DFT results

monoclinic CdHg3ZnTe5 (Cm, no. 8), neutral vacancy on the Te sublattice (V_Te) (site 4 of 5), 30-atom supercell, elemental reference states by r2SCAN+SOC (remark: doubtful: it includes the strain energy of another functional's geometry) => defect formation energy 2.77 eV
orthorhombic V2NbCN2 (Imm2, no. 44) by rev-vdW-DF2 => electronic density of states near the Fermi level (within about 0.4 eV) 0.321 states/eV per atom
Hf2Au–N-terminated diamond(110) interface by r2SCAN with HSE06 band edges (remark: this method failed its lab check) => electron barrier height 2.52 eV, hole barrier height 2.78 eV
tetragonal Li4NpS5 (I4/m, no. 87) by r2SCAN shifted to the HSE06 gap => computed optical absorption onset relative to Eg 0.05 eV, direct-transition absorption onset at α = 10 × 10⁴ cm⁻¹ 1.70 eV
monoclinic Rb2PaPuSe4 (P2/m, no. 10) by HSE => computed band gap 0.00 eV
monoclinic Ba3SrNi (Cc, no. 9) by r2SCAN+rVV10 (remark: metallic, and in good metals electrons carry most of the heat) => Pugh ratio (K/G) 1.55, longitudinal sound velocity 2.36 km s⁻¹, shear wave velocity 1.39 km s⁻¹, mean sound velocity vm 1.54 km s⁻¹, Debye temperature TD 125 K, lower limit of lattice thermal conductivity 0.21 W/mK
cubic Ga3AlN4 (P-43m, no. 215), vacancy on the Ga sublattice (V_Ga) by r2SCAN with HSE06 band edges (remark: further charges may be stable) => transition level (3+/0) above Ev 0.64 eV, transition level (3+/0) below Ec 2.99 eV, acceptor level (0/1-) above Ev 1.79 eV, acceptor level (0/1-) below Ec 1.84 eV, triple acceptor level (2-/3-) above Ev 2.94 eV, triple acceptor level (2-/3-) below Ec 0.69 eV
tetragonal Pt2CuAl (P4/mmm, no. 123) by r²SCAN => energy below which phonons contribute half of the electrical resistivity at 77 K 8.9 meV